When C10H9NO2 (space group P2_1) is calculated with BEEF-vdW, the unit cell volume (44 atoms) is 462.4 Å³.
When N3SrTi2 (space group Immm) is calculated with HSE, the unit cell volume (12 atoms) is 148.2 Å³ and the volume per atom is 12.35 Å³.
When CSiTaTi (space group R3m) is calculated with GGA-PBE, the unit cell volume (hexagonal axes, 12 atoms) is 163.7 Å³.
When Sc3AsO6 (space group P21/c) is calculated with r2SCAN+rVV10, the unit cell volume is 992.0 Å³ and the number of formula units Z is 8.
We ran GGA-PBEsol on AlCl6Rb2Tl (space group P4/mmm) and found that its unit cell volume is 304.0 Å³ and its number of atoms in the cell is 10.
When Cd3S2Se (space group Cm) is calculated with Stillinger-Weber (force field), the unit cell volume is 618.2 Å³, the number of atoms in the cell is 24 and the volume per atom is 25.76 Å³.
When Zn2SnSiO6 (space group R3) is calculated with r²SCAN, the unit cell volume (hexagonal axes) is 295.1 Å³ and the number of formula units Z is 3.
When Ge2Pr2Sn (space group P4/mbm) is calculated with PET-OMat-S (machine-learned potential), the unit cell volume (10 atoms) is 259.0 Å³.
When GeTi7 (space group Pm-3) is calculated with OFR2, the unit cell volume is 131.5 Å³ and the number of formula units Z is 1.
When BaGe2PdSi (space group I4mm) is calculated with MACE-MPA-0 (machine-learned potential), the unit cell volume is 216.7 Å³ and the number of atoms in the cell is 10.
We ran GGA-PBEsol on Au3In (space group Fm-3m) and found that its unit cell volume (16 atoms) is 288.0 Å³.
When rutile hafnium dioxide is calculated with GGA-PBEsol, the unit cell volume is 74.24 Å³, the number of formula units Z is 2 and the volume per atom is 12.37 Å³.
When La8AgAuAl2 (space group I4/mmm) is calculated with PET-OMat-S (machine-learned potential), the unit cell volume is 735.4 Å³ and the number of formula units Z is 2.
When argyrodite (Ag8GeS6) is calculated with rev-vdW-DF2 (remark: it relaxed far from the starting structure), the unit cell volume is 1195 Å³ and the number of atoms in the cell is 60.
When F8HfLi2Pb (space group I-4) is calculated with r²SCAN, the unit cell volume (Z = 2) is 297.6 Å³.
We ran r²SCAN on C3Cr5Mg2 (space group Pm) and found that its unit cell volume (Z = 2) is 245.2 Å³ and its volume per atom is 12.26 Å³.
When IrRu6 (space group R-3m) is calculated with PET-OMAD-S (machine-learned potential), the unit cell volume (hexagonal axes) is 282.7 Å³, the number of atoms in the cell is 21 and the volume per atom is 13.46 Å³.
When Dy2HfO5 (space group Cmcm) is calculated with r²SCAN, the unit cell volume (Z = 4) is 495.0 Å³ and the volume per atom is 15.47 Å³.
We ran r²SCAN on KHC3O2 (space group P2_1/c) and found that its unit cell volume (28 atoms) is 357.6 Å³.
We ran GGA-PBEsol on CaAuPtGe2 (space group I-4m2) and found that its unit cell volume (Z = 2) is 193.9 Å³.
When Sc3Sn (space group Pm-3m) is calculated with HSE, the unit cell volume is 92.44 Å³, the number of formula units Z is 1 and the volume per atom is 23.11 Å³.
We ran PET-OMat-S (machine-learned potential) on VNi4S4 (space group I-42m) and found that its unit cell volume is 275.3 Å³, its number of atoms in the cell is 18 and its volume per atom is 15.30 Å³.
We ran r2SCAN+rVV10 on NiZn2Si (space group I4/mmm) and found that its unit cell volume (8 atoms) is 99.33 Å³.
We ran SCAN+rVV10 on SnTiZr2 (space group P4/mmm) and found that its unit cell volume is 82.17 Å³, its number of formula units Z is 1 and its volume per atom is 20.54 Å³.
We ran HSE on manganese(II) iodate (space group P2_1) and found that its unit cell volume (Z = 2) is 290.5 Å³ and its volume per atom is 16.14 Å³.
When TlAlPAs (space group I41md) is calculated with TM, the unit cell volume is 322.8 Å³ and the number of formula units Z is 4.
When PbSbTeSeI (space group R-3m) is calculated with r2SCAN+rVV10, the unit cell volume (hexagonal axes, Z = 6) is 1011 Å³ and the volume per atom is 33.71 Å³.
When In2B3NAs4 (space group R3m) is calculated with GGA-PBE, the unit cell volume (hexagonal axes) is 502.0 Å³, the number of formula units Z is 3 and the volume per atom is 16.73 Å³.
When CsN2Nb (space group Fd-3m) is calculated with r²SCAN, the unit cell volume is 704.3 Å³, the number of formula units Z is 8 and the volume per atom is 22.01 Å³.
When Sb4O3S3 (space group C2) is calculated with MACE-MPA-0+D3(BJ) (machine-learned potential), the unit cell volume (20 atoms) is 423.1 Å³.
When cubic indium(III) nitride is calculated with PET-OMat-S+D3(BJ) (machine-learned potential), the unit cell volume is 126.1 Å³ and the number of atoms in the cell is 8.
When PtBiS (space group P213) is calculated with r²SCAN, the unit cell volume (Z = 4) is 256.6 Å³.